DFT results

Q: What does r²SCAN+rVV10 with HSE06 band edges give for Mg on In's site in chalcopyrite InAlAs2 (space group I-42d) (in the growth that favours it most)?
A: The formation energy with Fermi level at valence band top (charge 0) is 1.06 eV and the formation energy with Fermi level at valence band top (charge -1) is 1.10 eV.

Q: What does r²SCAN with HSE06 band edges give for substitutional germanium on the antimony site (GeSb) in arsenopyrite-type RhSb₂ (lattice site 4e (0.16, 0.14, 0.83), growth environment where the defect forms most readily)?
A: The formation energy with Fermi level at valence band top (charge 0) is 0.44 eV and the formation energy with Fermi level at valence band top (charge -1) is 0.45 eV.

Q: What does r²SCAN+rVV10 with HSE06 band edges give for substitutional samarium on the mercury site (SmHg) in HgBeTe₂ (mercury beryllium telluride) (space group No. 122) (optimal growth conditions for forming the defect) (remark: further charges may be stable)?
A: The formation energy with Fermi level at valence band top (charge +1) is 1.08 eV and the formation energy with Fermi level at valence band top (charge -1) is 3.53 eV.

Task: estimate the r²SCAN with HSE06 band edges result for substitutional aluminum on the magnesium site (AlMg) in double perovskite WMgCa₂O₆ (optimal growth conditions for forming the defect) (remark: further charges may be stable).
Answer: formation energy with Fermi level at valence band top (charge +1) -3.57 eV and formation energy with Fermi level at valence band top (charge 0) 0.44 eV

Task: estimate the r²SCAN+rVV10 with HSE06 band edges result for an arsenic-on-selenium antisite defect (AsSe) in alpha-As₂Se₃ (lattice site 4e (0.13, 0.62, 0.6), growth environment where the defect forms most readily) (remark: further charges may be stable).
Answer: formation energy with Fermi level at valence band top (charge +1) 0.12 eV, formation energy with Fermi level at valence band top (charge 0) 0.87 eV and formation energy with Fermi level at valence band top (charge -1) 1.84 eV

Task: estimate the r²SCAN with HSE06 band edges result for an yttrium-on-scandium antisite defect (YSc) in Y₃ScO₆ (yttrium scandium oxide) (space group No. 148) (Wyckoff position 3b at (0, 0, 0.5), most favourable chemical potential limit for the defect).
Answer: formation energy with Fermi level at valence band top (charge 0) 0.05 eV, formation energy with Fermi level at valence band top (charge -1) 5.80 eV and formation energy with Fermi level at valence band top (charge -2) 11.81 eV

Q: What does r²SCAN+rVV10 with HSE06 band edges give for substitutional lithium on the magnesium site (LiMg) in MgCd₂ZnTe₄ (magnesium cadmium zinc telluride) (space group No. 82) (optimal growth conditions for forming the defect)?
A: The formation energy with Fermi level at valence band top (charge +1) is 1.16 eV, the formation energy with Fermi level at valence band top (charge 0) is 1.09 eV and the formation energy with Fermi level at valence band top (charge -1) is 1.19 eV.

Task: estimate the r²SCAN with HSE06 band edges result for the hydrogen interstitial (Hᵢ) in Sr₂GeO₄ (space group No. 33) (optimal growth conditions for forming the defect).
Answer: formation energy with Fermi level at valence band top (charge +1) -2.10 eV and formation energy with Fermi level at valence band top (charge -1) 5.58 eV

Task: estimate the r²SCAN with HSE06 band edges result for N on O's site in CaCo2O4 (space group Pnma) (site 4c at 0.08 0.25 0.57, in the growth that favours it most).
Answer: formation energy with Fermi level at valence band top (charge -1) 4.93 eV

Task: estimate the r²SCAN+rVV10 with HSE06 band edges result for the hydrogen interstitial (Hᵢ) in Hg₂BeTe₃ (mercury beryllium telluride) (space group No. 36) (optimal growth conditions for forming the defect).
Answer: formation energy with Fermi level at valence band top (charge +1) 1.22 eV and formation energy with Fermi level at valence band top (charge -1) 2.54 eV

Q: What does r²SCAN with HSE06 band edges give for substitutional oxygen on the phosphorus site (OP) in chalcopyrite Ga₀.₅Al₀.₅P (optimal growth conditions for forming the defect)?
A: The formation energy with Fermi level at valence band top (charge +1) is 1.47 eV and the formation energy with Fermi level at valence band top (charge -1) is 4.49 eV.

Task: estimate the r²SCAN with HSE06 band edges result for substitutional germanium on the boron site (GeB) in Tm₃B₅O₁₂ (space group No. 53) (4h position, fractional coordinates 0, 0.46, 0.85, optimal growth conditions for forming this defect) (remark: further charges may be stable).
Answer: formation energy with Fermi level at valence band top (charge 0) 3.48 eV and formation energy with Fermi level at valence band top (charge -1) 7.97 eV

Task: estimate the r²SCAN with HSE06 band edges result for Pt on Ba's site in Ba4PtTi2O10 (space group Cmce) (site 8f at 0 0.23 0.1, in the growth that favours it most).
Answer: formation energy with Fermi level at valence band top (charge +2) 1.15 eV, formation energy with Fermi level at valence band top (charge +1) 1.62 eV, formation energy with Fermi level at valence band top (charge 0) 2.72 eV, formation energy with Fermi level at valence band top (charge -1) 5.21 eV and formation energy with Fermi level at valence band top (charge -2) 7.10 eV

Task: estimate the r²SCAN with HSE06 band edges result for substitutional carbon on the nitrogen site (CN) in BaSi₇N₁₀ (space group No. 7) (2a site at x = 0.46, y = 0.46, z = 0.15, growth conditions giving the lowest defect formation energy) (remark: further charges may be stable).
Answer: formation energy with Fermi level at valence band top (charge 0) 1.93 eV and formation energy with Fermi level at valence band top (charge -1) 4.00 eV

Task: estimate the r²SCAN+rVV10 with HSE06 band edges result for substitutional antimony on the tin site (SbSn) in Al₄SnSe₇ (aluminum tin selenide) (space group No. 7) (optimal growth conditions for forming the defect) (remark: further charges may be stable).
Answer: formation energy with Fermi level at valence band top (charge +1) -0.81 eV, formation energy with Fermi level at valence band top (charge 0) 1.21 eV, formation energy with Fermi level at valence band top (charge -1) 3.01 eV, formation energy with Fermi level at valence band top (charge -2) 5.78 eV and formation energy with Fermi level at valence band top (charge -3) 8.45 eV

Q: What does r²SCAN with HSE06 band edges give for F on O's site in KS2O3 (space group Cc) (site 4a at 0.12 0.06 0.44, in the growth that favours it most)?
A: The formation energy with Fermi level at valence band top (charge +1) is -0.56 eV, the formation energy with Fermi level at valence band top (charge 0) is 1.41 eV and the formation energy with Fermi level at valence band top (charge -1) is 3.98 eV.

Q: What does r²SCAN with HSE06 band edges give for the copper interstitial (Cuᵢ) in Au₂Se₄O₁₁ (space group No. 15) (reservoirs: phases into which the host would decompose) (remark: further charges may be stable)?
A: The formation energy with Fermi level at valence band top (charge 0) is 2.14 eV.

Task: estimate the r²SCAN with HSE06 band edges result for a vacant tellurium site (VTe) in MgBaTe₂O₇ (space group No. 40) (Wyckoff position 4b at (0.25, 0.43, 0.26), most favourable chemical potential limit for the defect) (remark: further charges may be stable).
Answer: formation energy with Fermi level at valence band top (charge +3) 2.16 eV, formation energy with Fermi level at valence band top (charge +2) 2.66 eV, formation energy with Fermi level at valence band top (charge +1) 3.25 eV and formation energy with Fermi level at valence band top (charge 0) 4.91 eV

Q: What does r²SCAN+rVV10 with HSE06 band edges give for a vacant lanthanum site (VLa) in La₁₀Se₁₉ (lanthanum selenide) (space group No. 86) (Wyckoff position 8g (0.05, 0.15, 0.9), chemical potential limit giving the lowest defect formation energy)?
A: The formation energy with Fermi level at valence band top (charge -3) is 3.33 eV.

Task: estimate the r²SCAN+rVV10 with HSE06 band edges result for substitutional fluorine on the oxygen site (FO) in C₁₅H₁₃ClN₂O₂S (space group No. 2) (2i, frac. coords. 0.43 0.43 0.11, atomic μ fixed by the host's decomposition phases).
Answer: formation energy with Fermi level at valence band top (charge +1) 1.18 eV, formation energy with Fermi level at valence band top (charge 0) 2.13 eV and formation energy with Fermi level at valence band top (charge -1) 5.14 eV

Task: estimate the r²SCAN with HSE06 band edges result for substitutional gallium on the tin site (GaSn) in Nb₂NiRuSn₂ intermetallic (space group No. 122) (optimal growth conditions for forming the defect).
Answer: formation energy with Fermi level at valence band top (charge 0) 1.23 eV and formation energy with Fermi level at valence band top (charge -1) 1.23 eV

Task: estimate the r²SCAN with HSE06 band edges result for substitutional nitrogen on the oxygen site (NO) in paratellurite (TeO₂) (optimal growth conditions for forming the defect).
Answer: formation energy with Fermi level at valence band top (charge +3) 0.01 eV, formation energy with Fermi level at valence band top (charge +2) 1.05 eV, formation energy with Fermi level at valence band top (charge 0) 3.84 eV and formation energy with Fermi level at valence band top (charge -1) 5.08 eV

Q: What does r²SCAN+rVV10 with HSE06 band edges give for Sr on Cs's site in Cs2TeI6 (space group Fm-3m) (in equilibrium with the phases into which the crystal would decompose) (remark: further charges may be stable)?
A: The formation energy with Fermi level at valence band top (charge +1) is 0.22 eV, the formation energy with Fermi level at valence band top (charge 0) is 1.62 eV and the formation energy with Fermi level at valence band top (charge -1) is 3.82 eV.

Q: What does r²SCAN with HSE06 band edges give for substitutional neodymium on the mercury site (NdHg) in wurtzite-stannite HgCu₂SiSe₄ (optimal growth conditions for forming the defect)?
A: The formation energy with Fermi level at valence band top (charge +1) is 0.74 eV and the formation energy with Fermi level at valence band top (charge 0) is 1.78 eV.